Simulation summary

Task: estimate the N12 result for Al4As3Sb (space group R3m) (+1% uniaxial strain along [0001]).
Answer: hole conductivity effective mass (directional harmonic mean) 0.256 mₑ, strain energy per atom 0.872 meV atom⁻¹ and longitudinal stress in uniaxial tension (+) or compression (−) 1.221 GPa

Task: estimate the SOGGA result for NaHg2GaS4 (space group I-42m) (+0.75% biaxial strain in the (001) plane).
Answer: hole conductivity effective mass (directional harmonic mean) 0.321 mₑ, strain energy per atom 0.298 meV atom⁻¹ and half-trace of the in-plane stress tensor (compression negative) 0.274 GPa

Task: estimate the AM05 result for Tl2BaPb2Te4 (space group C2/m).
Answer: hole conductivity effective mass (directional harmonic mean) 0.237 mₑ

Task: estimate the SCAN result for Si₂H₇NS (space group No. 9) (+0.75% biaxial strain in the (001) plane) (remark: doubtful).
Answer: hole conductivity effective mass (directional harmonic mean) 1.844 mₑ

Task: estimate the MGGAC result for Al₃AsSb₂ (space group No. 156).
Answer: hole conductivity effective mass (directional harmonic mean) 0.289 mₑ

Q: What does TASK give for C₈H₁₀N₂ (space group No. 14) (at 6 GPa)?
A: The hole conductivity effective mass (directional harmonic mean) is 1.243 mₑ.

Task: estimate the r2SCAN result for Cd6S5Te (space group R3) (-0.5% uniaxial strain along [1-100]).
Answer: hole conductivity effective mass (directional harmonic mean) 0.427 mₑ, strain energy per atom 0.136 meV atom⁻¹ and longitudinal stress in uniaxial tension (+) or compression (−) -0.232 GPa

Task: estimate the N12 result for SrPbMgH₆ (space group No. 156).
Answer: hole conductivity effective mass (directional harmonic mean) 0.522 mₑ, Voigt–Reuss–Hill shear modulus 32.68 GPa, VRH-averaged elastic modulus E 74.90 GPa, elastic constant C11 73.43 GPa and elastic constant C12 8.88 GPa

Task: estimate the vdW-DF-C09 result for BaLa₂O₄ (space group No. 63).
Answer: hole conductivity effective mass (directional harmonic mean) 1.742 mₑ

Q: What does WC give for NaGeP (space group No. 156)?
A: The hole conductivity effective mass (directional harmonic mean) is 0.443 mₑ.

Task: estimate the rev-vdW-DF2 result for Sn3Pb3Se2Te4 (space group Cm) (remark: doubtful: the gap is so narrow that the bands may be inverted).
Answer: hole conductivity effective mass (directional harmonic mean) 0.075 mₑ

Q: What does LAK give for Ca3ZnN2O (space group P4/mmm)?
A: The hole conductivity effective mass (directional harmonic mean) is 0.746 mₑ.

Q: What does PBEsol give for Cs₂Au₂Se₃S (space group No. 38)?
A: The hole conductivity effective mass (directional harmonic mean) is 0.951 mₑ, the Voigt–Reuss–Hill shear modulus is 11.31 GPa, the VRH-averaged elastic modulus E is 29.02 GPa, the VRH Poisson's ratio is 0.283 and the polycrystalline P-wave velocity is 2.438 km/s.

Q: What does LDA give for K₂NaSbO₄ (space group No. 82) (remark: doubtful)?
A: The hole conductivity effective mass (directional harmonic mean) is 8.030 mₑ.

Q: What does WC give for LiCu₂TaSe₄ (space group No. 111) (remark: doubtful)?
A: The hole conductivity effective mass (directional harmonic mean) is 0.707 mₑ.

Q: What does PBEsol give for Ge₂N₂S (space group No. 36) (remark: doubtful)?
A: The hole conductivity effective mass (directional harmonic mean) is 0.961 mₑ.

Task: estimate the r2SCAN result for Ba2Pd2SeS3 (space group P-1) (remark: doubtful).
Answer: hole conductivity effective mass (directional harmonic mean) 1.316 mₑ

Q: What does GFN1-xTB (tight binding) give for Cu2ZnI3Cl (space group Cm)?
A: The hole conductivity effective mass (directional harmonic mean) is 1.182 mₑ, the Voigt–Reuss–Hill shear modulus is 13.17 GPa, the VRH-averaged elastic modulus E is 34.64 GPa, the ω_max(Γ) of the simulation cell is 230.3 cm-1, the mixing energy relative to Cu₂ZnI₄ and Cu₂ZnCl₄ in the P-42m structure is -13.05 meV atom⁻¹ and the VRH Poisson's ratio is 0.315.

Q: What does r²SCAN+rVV10 give for C2H4N2NiS4 (space group P21/c) (remark: doubtful)?
A: The hole conductivity effective mass (directional harmonic mean) is 6.897 mₑ.

Task: estimate the PBEsol result for BaSrIn₄O₈ (space group No. 1) (remark: doubtful).
Answer: hole conductivity effective mass (directional harmonic mean) 2.249 mₑ

Task: estimate the TASK result for BaSrPCl (space group No. 160) (remark: doubtful).
Answer: hole conductivity effective mass (directional harmonic mean) 1.418 mₑ

Q: What does r²SCAN+D3(BJ) give for Li2H6SO3 (space group Amm2) (remark: doubtful)?
A: The hole conductivity effective mass (directional harmonic mean) is 1.294 mₑ.

Task: estimate the r2SCAN result for Ba₃GaO₄F (space group No. 140).
Answer: hole conductivity effective mass (directional harmonic mean) 2.733 mₑ

Task: estimate the r²SCAN+D4 result for alpha-Na₂UO₄.
Answer: hole conductivity effective mass (directional harmonic mean) 3.318 mₑ